We ran GGA-PBEsol on GaInSbAs in #129 (remark: doubtful: the cell and its end members may not have kept one structure) and found that its InGaSb2–InGaAs2 mixing energy (P4/nmm endmembers as reference) is -0.580 meV/atom.